Computed values

- PtAgCuAl in Pmmm, -0.8% biaxial strain in the (001) plane: r²SCAN distance from silver to the furthest atom in its first coordination sphere 2.853 Å, out-of-plane strain ε$_{⊥}$ for the (001) orientation 0.885 %
- K2Sb4S7 in C2/c: r²SCAN calculated Kane energy at the minimum direct band gap 0.00 eV